First-principles data

Calculations on Ba3P2Se8 (P21/c) with r2SCAN+rVV10 yield a hydrostatic pressure coefficient of the energy gap of -59.8 meV/GPa, a calculated derivative of the band gap with respect to ln V of 1.99 eV, a calculated slope of the minimum direct gap vs. ln(V/V_0) of 1.99 eV and an incompressibility K of 33.3 GPa. Calculations on holes in MgCdSeS (P3m1) with r2SCAN + SOC yield a Seebeck coefficient at 300 K and a carrier concentration of 1e+18 cm⁻³ of 482 μV K⁻¹, a Seebeck coefficient at 300 K and a carrier concentration of 1e+19 cm⁻³ of 289 μV K⁻¹, a Seebeck coefficient at 300 K and a carrier concentration of 1e+20 cm⁻³ of 124 μV K⁻¹ and a Seebeck coefficient at 300 K and a carrier concentration of 1e+21 cm⁻³ of 50 μV K⁻¹. Calculations on Cs2O9V4 (P42/m) with r2SCAN+U yield an in-plane (ab) hole effective mass of 12 m0. With r2SCAN, we obtain for CCdN2 (R-3m) an elastic shear modulus of 23.6 GPa, a Young's modulus E of 65.6 GPa, a Poisson's coefficient ν of 0.39, a mass density of 4.79 g cm⁻³, an incompressibility K of 90.9 GPa and a universal elastic anisotropy index of 3.4. With HSE06 + SOC, we obtain for the junction between Zn0.875Cd0.125S0.375Se0.625 and MgS, pseudomorphic on ZnSe(001) a band offset CBM(MgS) − CBM(Zn0.875Cd0.125S0.375Se0.625) of 0.710 eV, a band offset VBM(Zn0.875Cd0.125S0.375Se0.625) − VBM(MgS) of 1.468 eV, a calculated energy gap of Zn0.875Cd0.125S0.375Se0.625 of 2.361 eV and a calculated energy gap of MgS of 4.539 eV. Calculations on CsMgTiI6 (C2) with r2SCAN+U+rVV10 yield an effective hole mass along a direction tilted 2° from the normal to the b–c plane of 2.4 m0, a hole mass 2° off the c-axis of 16 m0 and a m_h* along b of 40 m0. With mBEEF, we obtain for Nb4Ta3 (I4/mmm) (biaxially strained by +1.5% in the (110) plane) a N(E) within ~0.2 eV of E_F of 1.503 states/eV per atom. With SevenNet-0 (machine-learned potential), we obtain for AlGa3Ge4O14 (P1) a V/N of 12.4 Å³/atom. Calculations on HfNZr2 (Immm) with PBEsol yield a N(E) within ~0.2 eV of E_F of 0.569 states/eV per atom, an average Fermi velocity of 3.762 10⁵ m/s, a G_H of 54.65 GPa, a Young's modulus (Voigt–Reuss–Hill average) of 145.8 GPa, a free-carrier plasma energy averaged over all directions of 3.902 eV and a directionally averaged resistivity–mean free path product of 14.06 10⁻¹⁶ Ω m². With r2SCAN, we obtain for CGeHf3N (P-3m1) a shortest Hf–C distance of 2.23 angstrom, a shortest Hf–N distance of 2.27 angstrom and a shortest Hf–Ge distance of 2.82 angstrom. With r2SCAN+rVV10, we obtain for AsF10H2Tl (P21/c) an electron effective mass m* of 0.74 m0. With r2SCAN + SOC, we obtain for Cs2O12Pa3Re (R-3m) a band gap E_g including spin-orbit coupling (r2SCAN) of 2.04 eV.